Computed values

1. triclinic NaSrP3O9 [P-1, No. 2]: r²SCAN K_0 53 GPa
2. BaV3O8 [P21/m]: r²SCAN+U K_0 73 GPa
3. tetragonal TmRu2Ge2 (thulium ruthenium germanide) [I4/mmm, No. 139]: r²SCAN K_0 154 GPa
4. tetragonal Fe-Ga-Al compound FeGa4Al [I4/mcm, No. 140]: r²SCAN K_0 88 GPa